Within r2SCAN+rVV10 shifted to the HSE06 gap, C2H5N3OS in P2_1/c, no. 14 is found to have a static index of refraction (electronic only) of 1.76, a high-frequency dielectric constant ε∞ of 3.09, a refractive index at a wavelength of 589 nm of 1.79, a birefringence Δn at long wavelengths of 0.139, a birefringence (λ = 589 nm) of 0.153 and an Abbe coefficient of 29.